Sr3GeS4 in Pmn21, no. 31 by r2SCAN+rVV10 => volume 26.3 Å³/atom
ordered Mo0.75W0.25S3 in P4, no. 75 by TM (remark: doubtful: it includes the strain energy of another functional's geometry) => formation energy per atom -0.34 eV/atom
Zr2ZnSb3 in P-4m2 by r²SCAN => spectral reflectance R(λ) at 450 nm 46 %, spectral reflectance R(λ) at 550 nm 40 %, spectral reflectance R(λ) at 633 nm 43 %, spectral reflectance R(λ) at 650 nm 44 %
ordered ScHf1.5Zr0.5N3 in C2/m, no. 12 by r²SCAN => formation energy per atom -2.05 eV/atom
ThCu2Si2 in I4/mmm, no. 139 by r²SCAN => formation energy per atom -0.60 eV/atom
AuTa3O8 in P21/c, no. 14 by r²SCAN => rigidity modulus 51 GPa, Young modulus 130 GPa
SbOF3 in P-1, no. 2, holes by HSE06 with spin–orbit coupling (remark: The holes are so heavy that they may hop rather than move in bands, which the calculation assumes) => Seebeck coefficient at 900 K and a carrier concentration of 1e+18 cm⁻³ 832 μV K⁻¹, Seebeck coefficient at 900 K and a carrier concentration of 1e+19 cm⁻³ 633 μV K⁻¹, Seebeck coefficient at 900 K and a carrier concentration of 1e+20 cm⁻³ 435 μV K⁻¹, Seebeck coefficient at 900 K and a carrier concentration of 1e+21 cm⁻³ 236 μV K⁻¹
L12 Pt3Ag, -1% uniaxial strain along [110] by optB88-vdW (remark: without LO-TO splitting) => ω_max(Γ) 198 cm⁻¹
ordered ZrCuGe0.5Si0.5P in P-4m2, no. 115 by r²SCAN => Ge 4p electron count per atom (filled states) 2.8, germanium 4p band centre (filled states only, Fermi level at zero) -3.99 eV, Si 3p electron count per atom (filled states) 2.7, silicon 3p band centre (filled states only, Fermi level at zero) -3.92 eV, P 3p electron count per atom (filled states) 4.0, phosphorus 3p band centre (filled states only, Fermi level at zero) -4.53 eV
Mn2FeZnN in P4/mmm, no. 123 by r²SCAN => N 2p electron count per atom (filled states) 4.4, nitrogen 2p band centre (filled states only, Fermi level at zero) -6.77 eV
LiZr2Sb3 in P-4m2, no. 115 by r2SCAN+rVV10, with independent particles => film extinction coefficient at 193 nm 2.28, n (film, λ = 193 nm) 1.44
La5ZnSe4 in I4/m, no. 87 by r2SCAN+rVV10 => Se 4p electron count per atom (filled states) 4.4, selenium 4p band centre (filled states only, Fermi level at zero) -4.17 eV
amorphous Zr-Hf-Ta-O (cation ratio Zr:Hf:Ta = 67:25:8) by r2SCAN+rVV10 (remark: a learned potential made the glass) => mass density 6.73 g/cm^3
NiRh5Pt4 in P4/mmm, no. 123 by r²SCAN => lightness (L*) 91, redness (a*) 1, CIELAB b* 2, C*ab 3
Cs3Sr2PbBr9 in P-3m1, no. 164 by r2SCAN+rVV10 => calculated direct gap Eg^dir 4.49 eV, calculated SOC-corrected band gap 3.67 eV
neptunyl fluoride in R-3m, no. 166 by HSE06 => largest absolute integrated magnetization in any Np atomic sphere 0.76 μ_B